Calculated properties

Within full matrix elements in PBEsol, on HSE06's bands, tetragonal AgCd2AlSe4 (I-42m, tetragonal) is found to have a hole mobility μh (full matrix elements) of 32 cm²/Vs.